DFT results

We ran HSE06 hybrid DFT on rhombohedral In2GeS in R-3m, no. 166 and found that its unit cell volume (hexagonal axes) is 270.8 Å³ and its number of formula units Z is 3.
When monoclinic ZrO2 in P21/c is calculated with SevenNet-0 (machine-learned potential), the unit cell volume is 146.6 Å³ and the number of formula units Z is 4.
We ran r2SCAN meta-GGA on argutite (GeO2) and found that its unit-cell volume is 56.48 Å³, its number of formula units Z is 2 and its volume per atom is 9.413 Å³.
We ran r2SCAN0 on orthorhombic perovskite NaMnF3 and found that its cell volume is 247.2 Å³ and its number of formula units Z is 4.
We ran r2SCAN meta-GGA on tetragonal Gd2MgNi2 in P4/mbm, no. 127 and found that its cell volume V (10 atoms) is 204.8 Å³.
When Rb3YF6 in Fm-3m is calculated with r2SCAN+rVV10, the conventional cell volume is 857.2 Å³ and the number of formula units Z is 4.
We ran MACE-MPA-0 (machine-learned potential) on NdScOS2 in P4/nmm and found that its cell volume V (10 atoms) is 199.3 Å³.
We ran DFT-LDA on rhombohedral CAsO3 in R-3m, no. 166 and found that its unit cell volume (hexagonal axes, Z = 6) is 321.6 Å³ and its volume per atom is 10.72 Å³.